Formula & Space group & Case & Theory & Remark & Result \\
\hline
AlBaAs$_2$ & Immm & - & r2SCAN+rVV10 & - & ħω_p 3.34 eV; v$_F$,rms 6.62 ×10⁵ m/s; λ × ρ$_0$ 34.4 ×10⁻¹⁶ Ω m²; lowest plasma frequency ω$_p$ 1.09 eV; max. plasma freq. 5.16 eV; best-axis ρλ 18.1 ×10⁻¹⁶ Ω m² \\
Zn$_2$NI & Pnma & free holes & r2SCAN + spin-orbit coupling & - & S (900 K, doping 1e+18 cm⁻³) 794 μV/K; S (900 K, doping 1e+19 cm⁻³) 596 μV/K; S (900 K, doping 1e+20 cm⁻³) 398 μV/K; S (900 K, doping 1e+21 cm⁻³) 206 μV/K \\
C$_{12}$H$_{16}$N$_2$O$_5$ & P$\bar{1}$ & - & r2SCAN+rVV10 & - & energy separation between the two highest valence bands 0.07 eV \\
In$_2$TeS$_4$ & I4/m & - & r2SCAN+rVV10 & - & single-crystal elastic constant C11 56.2 GPa; single-crystal elastic constant C12 0.4 GPa; single-crystal elastic constant C13 11.1 GPa; single-crystal elastic constant C33 96.4 GPa; single-crystal elastic constant C44 11.7 GPa; single-crystal elastic constant C66 16.0 GPa \\
Ga$_2$HgMg$_5$ & I4/mcm & - & r²SCAN & - & enthalpy of formation -0.12 eV atom⁻¹ \\
gamma-zirconium phosphate (Zr(H$_2$PO$_4$)(PO$_4$)·2H$_2$O) & - & - & r²SCAN & - & NLO coefficient d$_{powder}$ 0.20 pm/V; d$_{max}$ for E(2ω) ∥ E(ω) 0.43 pm/V; Miller coefficient 0.058 pm/V \\
AgCsPSe$_3$ & P2$_1$/c & - & r2SCAN+rVV10 & - & number of 5p electrons per cesium atom in filled states 6.0; occupied Cs 5p band center relative to the valence band maximum -8.01 eV; number of 4d electrons per silver atom in filled states 9.8; occupied Ag 4d band center relative to the valence band maximum -3.46 eV; number of 3p electrons per phosphorus atom in filled states 3.0; number of 4p electrons per selenium atom in filled states 4.6 \\
HgBr & I4/mmm & - & M06-SX & - & theoretical smallest direct gap 3.853 eV \\
Zn$_2$LaGe & P4/mmm & - & r²SCAN & - & zz component of the La electric-field-gradient tensor in its principal axis system 7.58 ×10²¹ V/m²; lanthanum electric field gradient (EFG) asymmetry parameter 0.00; La quadrupolar coupling constant C$_Q$ (absolute value) 37.7 MHz; highest pure quadrupole resonance frequency of lanthanum 8.09 MHz; zz component of the Zn electric-field-gradient tensor in its principal axis system 1.29 ×10²¹ V/m²; zinc electric field gradient (EFG) asymmetry parameter 0.48 \\
NaIn2Se2 & R-3m & - & r2SCAN+rVV10 & - & magnetization M 0.00 Bohr magnetons per atom \\
C13H12Cl2FeN3O3 & P-1 & - & r2SCAN+rVV10 & - & zz component of the Fe electric-field-gradient tensor in its principal axis system -4.50 ×10²¹ V/m²; iron electric field gradient (EFG) asymmetry parameter 0.91 \\
ZnAg$_2$Ba$_6$ & Fmmm & - & r2SCAN+rVV10 & - & maximum ρλ over the transport axes 25.7 ×10⁻¹⁶ Ω m² \\
Al$_6$PAs$_5$ & C2 & (100) face, 12.0 Å thick film & TASK & - & surface IP 5.81 eV \\
C$_{16}$H$_{14}$N$_4$S$_2$ & Pc & - & r2SCAN+rVV10 shifted to the HSE06 gap & - & direct optical absorption onset E$_{onset}$ at 1 μm⁻¹ 4.24 eV; theoretical onset–gap separation (E$_{onset}$ − E$_{gap}$) 0.30 eV; direct optical absorption onset E$_{onset}$ at 10 μm⁻¹ 4.56 eV; direct-transition absorption coefficient α(589 nm) 0.00 per μm; ideal PCE at 0.5 μm absorber thickness (direct transitions only) 0.0 % \\
Ru$_2$Ba$_2$P$_2$N & C2/m & - & r²SCAN & - & reflectance at 450 nm 41 %; reflectance at 550 nm 41 %; reflectance at 633 nm 44 %; reflectance at 650 nm 44 % \\
CeTlNaS$_3$ & P2$_1$/m & - & r2SCAN+rVV10 & - & zz component of the Na electric-field-gradient tensor in its principal axis system 0.24 ×10²¹ V/m²; sodium electric field gradient (EFG) asymmetry parameter 0.00; Na quadrupolar coupling constant C$_Q$ (absolute value) 0.611 MHz; highest pure quadrupole resonance frequency of sodium 0.305 MHz; zz component of the Tl electric-field-gradient tensor in its principal axis system -7.00 ×10²¹ V/m²; thallium electric field gradient (EFG) asymmetry parameter 0.47 \\
KRbLaYTeS3 & Pm & - & HSE & - & theoretical E$_{gap}$ 2.59 eV \\
LiRh2Al & Fm-3m & on the lattice of MnRh2Al & GGA-PBEsol & - & lowest optical phonon frequency at Γ (imaginary shown as negative) 143.3 cm^-1 \\
kesterite SnZnCuAgSe$_4$ & - & - & r2SCAN+rVV10 & - & D$_{calc}$ 5.74 g cm⁻³; decomposition energy ΔE$_d$ (compound minus competing phases) 21 meV per atom; crystal binding energy relative to isolated atoms 3.33 eV atom⁻¹ \\
Pt$_7$Ni$_4$Co & P$\bar{1}$ & - & r²SCAN & - & zz component of the Co electric-field-gradient tensor in its principal axis system 2.92 ×10²¹ V/m²; cobalt electric field gradient (EFG) asymmetry parameter 0.68; Co quadrupolar coupling constant C$_Q$ (absolute value) 29.7 MHz; highest pure quadrupole resonance frequency of cobalt 6.04 MHz \\
IrGaMnO$_6$ & C2/c & - & r2SCAN+U & - & average electron effective mass 1.10 m₀ \\
Mg2PN3 & Cmc21 & Nd on Mg's site, in the growth that favours it most & r2SCAN with HSE06 band edges & - & ΔE$_f$(q = +1) with the Fermi energy at the VBM -0.15 eV; ΔE$_f$(q = 0) with the Fermi energy at the VBM 3.88 eV; ΔE$_f$(q = -1) with the Fermi energy at the VBM 7.99 eV; ΔE$_f$(q = -2) with the Fermi energy at the VBM 13.22 eV; ΔE$_f$(q = -3) with the Fermi energy at the VBM 17.84 eV \\
RbNa2BO3 & Pmmn & Ba on Rb's site, in the growth that favours it most & r2SCAN with HSE06 band edges & further charges may be stable & formation energy ΔE$_f$ with the Fermi level at the center of the bandgap 0.07 eV \\
MgNiO2 & P4/mmm & - & r2SCAN+U & - & maximum local magnetic moment 1.65 μ_B; spontaneous magnetization 0.00 T; energy of the lowest non-ferromagnetic order relative to the ferromagnetic state -129 meV per magnetic atom \\
RhMoV$_2$ & P4/mmm & - & r²SCAN & - & 3d-projected local density of states at the Fermi level per eV per vanadium atom 1.21; 4d-projected local density of states at the Fermi level per eV per molybdenum atom 0.21; 4d-projected local density of states at the Fermi level per eV per rhodium atom 0.70 \\
YCu2Zn3 & P6/mmm & - & GGA-PBEsol & - & incompressibility 108 GPa \\
monoclinic La$_2$Si$_2$O$_7$(001) deposited on orthorhombic GeSe(100) & - & - & r2SCAN+rVV10 & - & shortest interfacial contact distance 1.89 Å \\
Al$_3$Cu$_2$PtSc$_3$ & P$\bar{6}$2m & - & TPSS & - & theoretical E$_{gap}$ 0.00 eV \\
LiLuW2O8 & P2/c & - & r²SCAN & - & K/μ 2.25; longitudinal sound velocity 4.59 km s⁻¹; transverse sound velocity 2.42 km s⁻¹; average sound velocity 2.71 km s⁻¹; Θ$_D$ 354 K; κ$_L$,min 1.0 W/mK \\
Ni$_{12}$Zr$_2$P$_7$ & P$\bar{6}$ & $\mathrm{V_{P}}^{0}$ defect, at the 1e position (2/3, 1/3, 0) under phosphorus-rich conditions & r²SCAN & - & ΔE$_f$ 1.75 eV \\
Li$_2$RbTlTeSe & P4mm & superlattice with 1/1 periodicity & MACE-MPA-0 (machine-learned potential) & - & average volume per atom 29.4 Å³ per atom \\
TlCeCu2Cl8 & Cmmm & - & r2SCAN+U & - & unsigned on-site spin magnetic moment (Cu, w/ SOC) 0.35 μ_B \\